Calculated properties

We ran r2SCAN meta-GGA on NaMnBi [P4/nmm, No. 129] and found that its conventional cell volume is 157.1 Å³, its number of formula units Z is 2 and its volume per atom is 26.19 Å³.